Computed values

Ca2Pt2Tl in Immm by r²SCAN => calculated density 9.82 g/cc, decomposition energy (negative if stable) 26 meV/atom, cohesive energy per atom 4.35 eV/atom, N(EF) 0.43 per eV per atom
GdClF2 in Cmcm by r²SCAN => calculated density 5.84 g/cc, decomposition energy (negative if stable) -2 meV/atom, cohesive energy per atom 5.58 eV/atom
CsRbPa2Se6 in Fm-3m by r²SCAN => calculated density 5.73 g/cc, decomposition energy (negative if stable) 0 meV/atom, cohesive energy per atom 4.57 eV/atom
Na2HgIn3 in P3m1 by r²SCAN => calculated density 6.37 g/cc, decomposition energy (negative if stable) 7 meV/atom, cohesive energy per atom 1.87 eV/atom, N(EF) 0.37 per eV per atom
YRhH3 in Pm-3m by PBE => calculated density 6.59 g/cc, decomposition energy (negative if stable) -70 meV/atom, cohesive energy per atom 3.91 eV/atom, N(EF) 0.33 per eV per atom
Cs3NiO2(O2)2 in P-1 by r²SCAN => calculated density 4.00 g/cc, cohesive energy per atom 3.45 eV/atom
CoAsS in Pmn21 by r²SCAN => calculated density 6.25 g/cc, decomposition energy (negative if stable) -65 meV/atom, cohesive energy per atom 4.00 eV/atom; vs measured: CoAsS (cobaltite, Pca21): density = 6.33 g/cm³ (from specific gravity)
Ra3Al2N4 in Pnna by PBEsol => calculated density 7.88 g/cc
Co2NiBeB2 in Cmcm by r²SCAN => calculated density 7.29 g/cc, decomposition energy (negative if stable) 167 meV/atom, cohesive energy per atom 5.23 eV/atom, N(EF) 0.24 per eV per atom
LuRh2Sn in I4/mmm by r²SCAN => calculated density 11.95 g/cc, cohesive energy per atom 5.50 eV/atom, N(EF) 0.309 per eV per atom
LiBeSb in F-43m by PBEsol => calculated density 4.61 g/cc
Li2NiMn2TiO8 in C2/m by r2SCAN+U => calculated density 4.24 g/cc
SrPdAs in P6_3/mmc by r2SCAN+rVV10 => calculated density 6.38 g/cc, decomposition energy (negative if stable) 6 meV/atom, cohesive energy per atom 4.22 eV/atom, N(EF) 0.62 per eV per atom
Ca2Fe2Si2N in C2/m by r²SCAN => calculated density 3.87 g/cc, decomposition energy (negative if stable) 105 meV/atom, cohesive energy per atom 4.53 eV/atom, N(EF) 0.36 per eV per atom
Ti5Te4 in I4/m by PBEsol => calculated density 6.70 g/cc, N(EF) 0.75 per eV per atom
Sr2MgBi2 in Ibam by PBE => calculated density 5.65 g/cc, cohesive energy per atom 2.72 eV/atom